Computed values

- Fe3Ta2Zr (P4/mmm): PBEsol+DMFT electronic specific heat coefficient 40.644 mJ/(mol K²)
- Pd8Ge2Te (C2/m): DFT (r2SCAN) energy above hull (E_hull) 9 meV per atom, cohesive energy per atom 4.30 eV atom⁻¹, density of states at the Fermi level 0.33 per eV per atom, unrenormalised electronic heat capacity coefficient 8.6 mJ/(mol K²), calculated density 10.65 g/cm³, DFT+SOC formation energy -0.397 eV atom⁻¹
- amorphous Hf63Y27Si10 oxide: r²SCAN+rVV10 (remark: a learned potential made the glass) S_vib(300 K) 2.41 k_B per atom, zero-point energy (ZPE) 69.3 meV per atom
- CmRuCu (Imma): DFT (r2SCAN) energy above hull (E_hull) 0.0 meV per atom, cohesive energy per atom 4.88 eV atom⁻¹, density of states at the Fermi level 0.67 per eV per atom, unrenormalised electronic heat capacity coefficient 1.90 ×10⁻⁴ k_B/K per atom, calculated density 13.26 g/cm³, total moment μ_tot 0.00 μB per formula unit
- ZrTi2Ni3PdAs4 (Pm): DFT (r2SCAN) energy above hull (E_hull) 26 meV per atom, cohesive energy per atom 4.84 eV atom⁻¹, density of states at the Fermi level 0.18 per eV per atom, unrenormalised electronic heat capacity coefficient 4.6 mJ/(mol K²), calculated density 7.46 g/cm³
- Ag3Pd12Sb (P4/mmm): DFT (r2SCAN) energy above hull (E_hull) 27 meV per atom, cohesive energy per atom 3.89 eV atom⁻¹, density of states at the Fermi level 0.97 per eV per atom, unrenormalised electronic heat capacity coefficient 36.6 mJ/(mol K²), calculated density 11.44 g/cm³, DFT+SOC formation energy -0.120 eV atom⁻¹
- VNp3Li4Se8 (R-3m): DFT (r2SCAN) energy above hull (E_hull) 22 meV per atom, cohesive energy per atom 4.36 eV atom⁻¹, density of states at the Fermi level 0.20 per eV per atom, unrenormalised electronic heat capacity coefficient 7.7 mJ/(mol K²), calculated density 6.41 g/cm³, DFT+SOC formation energy -1.567 eV atom⁻¹
- YAu3In (Pmmn): DFT (r2SCAN) energy above hull (E_hull) 73 meV per atom, cohesive energy per atom 3.97 eV atom⁻¹, density of states at the Fermi level 0.36 per eV per atom, unrenormalised electronic heat capacity coefficient 4.25 mJ/(mol K²), calculated density 12.53 g/cm³, DFT+SOC formation energy -0.623 eV atom⁻¹
- Zn2TeSe (P3m1): r²SCAN+rVV10 phonon entropy at 50 K 23.6 J/(mol K), phonon entropy at 100 K 61.2 J/(mol K), phonon entropy at 200 K 118.0 J/(mol K), phonon entropy at 298 K 155.2 J/(mol K), phonon entropy at 600 K 223.6 J/(mol K), phonon entropy at 1000 K 274.0 J/(mol K)
- AlIn3Zn4Ba2 (P-4m2): DFT (r2SCAN) energy above hull (E_hull) 64 meV per atom, cohesive energy per atom 2.43 eV atom⁻¹, density of states at the Fermi level 0.40 per eV per atom, unrenormalised electronic heat capacity coefficient 9.5 mJ/(mol K²), calculated density 6.09 g/cm³
- Al4NiCuRh6 (I4/mmm), (001) biaxial strain, ε = -2.4%: PBEsol+DMFT electronic specific heat coefficient 32.12 mJ/(mol K²)
- Ni2Mg5CuO8 (P4/mmm): r²SCAN+U energy above hull (E_hull) 27 meV per atom, density of states at the Fermi level 0.11 per eV per atom, unrenormalised electronic heat capacity coefficient 4.2 mJ/(mol K²), calculated density 4.84 g/cm³